* Sn2GeSi3N8 (Pm): MACE-MPA-0 (machine-learned potential) volume of the conventional unit cell 177.2 Å³, number of formula units Z 1
* tetragonal PbCuOSe (I4/mmm): r2SCAN unit cell volume (32 atoms) 663.0 Å³
* Mg4Bi2Se (P4/mmm): PET-OMat-S (machine-learned potential) unit cell volume 203.7 Å³, number of formula units Z 1
* orthorhombic AgSnSb2 (Cmmm): LDA cell volume V (8 atoms) 201.3 Å³
* cubic MnFe2S4 (Fd-3m): r2SCAN conventional cell volume (Z = 8) 1024 Å³, volume per atom 18.29 Å³
* Ba3Mn4O9 (P-6m2): r²SCAN+U unit cell volume (Z = 1) 214.6 Å³
* cubic CaMg (Pm-3m): HSE06 conventional cell volume 63.52 Å³, number of atoms in the cell 2
* Cu7GeSi (P3m1): PBE unit-cell volume 112.1 Å³, number of atoms in the cell 9